Simulation summary

AlGa$_3$N$_4$ (space group P3m1, #156) was studied in PBEsol, where its unit cell volume (8 atoms) equals 89.19 Å³.